First-principles data

CaPd4ZnSb2 (R-3m, rhombohedral); r2SCAN meta-GGA; total DOS at the Fermi energy calculated with SOC: 0.43 per eV per atom
LaTiTaO6 (P312); r2SCAN meta-GGA; crystal density: 6.32 g/cm³; ΔE vs. competing phases: 21 meV/atom; atomization energy per atom: 7.19 eV per atom
Cs3NpO2Cl4 (C2/c); r2SCAN+U; magnitude of m_s(Np) with SOC: 1.46 μB; total spin magnetization with SOC: 1.90 μB per formula unit
TaVGe (P4/nmm); r2SCAN meta-GGA; E_form: -0.43 eV per atom
ZrVO2Cl2 (Pmm2); HSE06 hybrid DFT; magnitude of the largest V magnetic moment within atomic spheres: 2.19 μB
Ta2InB (P6_3/mmc, hexagonal); r2SCAN meta-GGA; unscreened free-electron (Drude) plasma energy: 3.48 eV; lowest-energy plasmon: 19.18 eV; solar energy absorption of an opaque layer: 49 %; VLT (10 nm film): 28 %; hyperbolic bandwidth: 0.00 eV; mean ε2 over 800–2500 nm (interband only, no Drude term): 29
Rh2VSn (I4/mmm, tetragonal), (001)-oriented surface, 2 Rh termination above VSn; r2SCAN meta-GGA; E_vac − E_F: 4.52 eV
Ca6Au2Si9 (Fmmm, orthorhombic); r2SCAN meta-GGA; G: 46 GPa; Young's modulus E: 113 GPa